{"formula": "orthorhombic Zn₄CuTi₅", "sg": "Pmma, no. 51", "xc": "r2SCAN", "elastic shear modulus [GPa]": 46.5, "Young's modulus [GPa]": 123, "Poisson ratio": 0.32, "crystallographic density Dx [g/cm3]": 6.16, "hydrostatic bulk modulus [GPa]": 116, "elastic anisotropy index Aᵁ": 0.78}
{"formula": "monoclinic NiCuF₄", "sg": "Pc, no. 7", "xc": "r2SCAN+U", "elastic shear modulus [GPa]": 34.2, "Young's modulus [GPa]": 92.2, "Poisson ratio": 0.35, "crystallographic density Dx [g/cm3]": 4.93, "hydrostatic bulk modulus [GPa]": 99.0, "elastic anisotropy index Aᵁ": 0.83}
{"formula": "hexagonal FeSc₆Te₂", "sg": "P-62m, no. 189", "xc": "r2SCAN", "elastic shear modulus [GPa]": 42.3, "Young's modulus [GPa]": 106, "Poisson ratio": 0.25, "crystallographic density Dx [g/cm3]": 4.86, "hydrostatic bulk modulus [GPa]": 69.9, "elastic anisotropy index Aᵁ": 0.36}
{"formula": "Ta3Nb3Sn2", "sg": "R32", "xc": "r2SCAN", "elastic shear modulus [GPa]": 23.8, "Young's modulus [GPa]": 68.5, "Poisson ratio": 0.44, "crystallographic density Dx [g/cm3]": 11.8, "hydrostatic bulk modulus [GPa]": 181, "elastic anisotropy index Aᵁ": 3.8}
{"formula": "double perovskite IrCaBa₂O₆", "xc": "r2SCAN", "elastic shear modulus [GPa]": 66, "Young's modulus [GPa]": 168}
{"formula": "Pd7Pt3", "sg": "C2/m", "xc": "r2SCAN", "elastic shear modulus [GPa]": 58.8, "Young's modulus [GPa]": 161, "Poisson ratio": 0.37, "crystallographic density Dx [g/cm3]": 14.7, "hydrostatic bulk modulus [GPa]": 205, "elastic anisotropy index Aᵁ": 1.2}
{"formula": "BiTe3", "sg": "R-3m", "xc": "r2SCAN+rVV10", "elastic shear modulus [GPa]": 18, "Young's modulus [GPa]": 44}
{"formula": "monoclinic In₄Mg₂Y₃", "sg": "C2/m, no. 12", "xc": "r2SCAN", "elastic shear modulus [GPa]": 41.5, "Young's modulus [GPa]": 101, "Poisson ratio": 0.22, "crystallographic density Dx [g/cm3]": 5.69, "hydrostatic bulk modulus [GPa]": 58.8, "elastic anisotropy index Aᵁ": 0.34}
{"formula": "Cs2Pa3PuO12", "sg": "R-3m", "xc": "r2SCAN", "elastic shear modulus [GPa]": 38.8, "Young's modulus [GPa]": 98.3, "Poisson ratio": 0.27, "crystallographic density Dx [g/cm3]": 6.43, "hydrostatic bulk modulus [GPa]": 70.4, "elastic anisotropy index Aᵁ": 0.31}
{"formula": "monoclinic TiMgCuNaO₄", "sg": "P2₁/m, no. 11", "xc": "r2SCAN+U", "elastic shear modulus [GPa]": 60, "Young's modulus [GPa]": 156}
{"formula": "tetragonal AlFe₄Si₃", "sg": "P4/mmm, no. 123", "xc": "r2SCAN", "elastic shear modulus [GPa]": 159, "Young's modulus [GPa]": 394}
{"formula": "glaserite-type V₂HoK₃O₈", "xc": "r2SCAN", "elastic shear modulus [GPa]": 26.7, "Young's modulus [GPa]": 68.0, "Poisson ratio": 0.27, "crystallographic density Dx [g/cm3]": 3.75, "hydrostatic bulk modulus [GPa]": 48.6, "elastic anisotropy index Aᵁ": 2.0}
{"formula": "monoclinic Ni₂La₂Ge", "sg": "C2/c, no. 15", "xc": "r2SCAN", "elastic shear modulus [GPa]": 28.6, "Young's modulus [GPa]": 77.1, "Poisson ratio": 0.35, "crystallographic density Dx [g/cm3]": 7.70, "hydrostatic bulk modulus [GPa]": 83.3, "elastic anisotropy index Aᵁ": 0.37}
{"formula": "tetragonal InCu₂Lu₂", "sg": "P4/mbm, no. 127", "xc": "r2SCAN", "elastic shear modulus [GPa]": 42, "Young's modulus [GPa]": 109}
{"formula": "triclinic MnMgF₅", "sg": "P-1, no. 2", "xc": "r2SCAN+U", "elastic shear modulus [GPa]": 38.2, "Young's modulus [GPa]": 94.9, "Poisson ratio": 0.24, "crystallographic density Dx [g/cm3]": 3.33, "hydrostatic bulk modulus [GPa]": 58.4, "elastic anisotropy index Aᵁ": 2.3}
{"formula": "monoclinic RuAg₂O₂F₄", "sg": "C2/m, no. 12", "xc": "r2SCAN+rVV10", "elastic shear modulus [GPa]": 7.1, "Young's modulus [GPa]": 19.6, "Poisson ratio": 0.38, "crystallographic density Dx [g/cm3]": 5.76, "hydrostatic bulk modulus [GPa]": 25.7, "elastic anisotropy index Aᵁ": 4.2}
{"formula": "tetragonal Bi₃RhBa", "sg": "I4mm, no. 107", "xc": "r2SCAN+rVV10", "elastic shear modulus [GPa]": 15.2, "Young's modulus [GPa]": 42.1, "Poisson ratio": 0.39, "crystallographic density Dx [g/cm3]": 9.72, "hydrostatic bulk modulus [GPa]": 61.9, "elastic anisotropy index Aᵁ": 0.63}
{"formula": "orthorhombic PtCoSi", "sg": "Pnma, no. 62", "xc": "r2SCAN", "elastic shear modulus [GPa]": 74, "Young's modulus [GPa]": 200}
{"formula": "orthorhombic SnTi₃O", "sg": "Cmcm, no. 63", "xc": "r2SCAN", "elastic shear modulus [GPa]": 48.2, "Young's modulus [GPa]": 130, "Poisson ratio": 0.35, "crystallographic density Dx [g/cm3]": 6.24, "hydrostatic bulk modulus [GPa]": 144, "elastic anisotropy index Aᵁ": 1.3}
{"formula": "tetragonal Ni₂Mg₅CuO₈", "sg": "P4/mmm, no. 123", "xc": "r2SCAN+U", "elastic shear modulus [GPa]": 107, "Young's modulus [GPa]": 268, "Poisson ratio": 0.25, "crystallographic density Dx [g/cm3]": 4.84, "hydrostatic bulk modulus [GPa]": 180, "elastic anisotropy index Aᵁ": 0.27}
{"formula": "rhombohedral FeMnW", "sg": "R-3m, no. 166", "xc": "r2SCAN", "elastic shear modulus [GPa]": 125, "Young's modulus [GPa]": 311, "Poisson ratio": 0.24, "crystallographic density Dx [g/cm3]": 12.8, "hydrostatic bulk modulus [GPa]": 201, "elastic anisotropy index Aᵁ": 0.23}
{"formula": "tetragonal Zn₄NiMg₅", "sg": "P4/mmm, no. 123", "xc": "r2SCAN", "elastic shear modulus [GPa]": 28.9, "Young's modulus [GPa]": 75.3, "Poisson ratio": 0.30, "crystallographic density Dx [g/cm3]": 4.44, "hydrostatic bulk modulus [GPa]": 64.1, "elastic anisotropy index Aᵁ": 6.0}
{"formula": "trigonal Cr₂Al₄O₉", "sg": "P-3c1, no. 165", "xc": "r2SCAN+U", "elastic shear modulus [GPa]": 153, "Young's modulus [GPa]": 380, "Poisson ratio": 0.25, "crystallographic density Dx [g/cm3]": 4.42, "hydrostatic bulk modulus [GPa]": 249, "elastic anisotropy index Aᵁ": 0.02}
{"formula": "hexagonal Au₃PtBa", "sg": "P6₃/mmc, no. 194", "xc": "r2SCAN", "elastic shear modulus [GPa]": 19.4, "Young's modulus [GPa]": 54.4, "Poisson ratio": 0.40, "crystallographic density Dx [g/cm3]": 13.2, "hydrostatic bulk modulus [GPa]": 92.5, "elastic anisotropy index Aᵁ": 2.5}